Computed values

When Y4AsS3 [I4/mmm] is calculated with the RPA on the bulk modulus (on r2SCAN's orbitals), the RPA bulk modulus is 99.1 GPa.